DFT results

nickel gallium germanide Ni3Ga2Ge (space group P-6m2) by DFT (r2SCAN) -> conventional cell volume 82.98 Å³, number of formula units Z 1
SrAlGaB2O7 (space group R3) by DFT (r2SCAN) -> conventional cell volume (hexagonal axes, 36 atoms) 514.1 Å³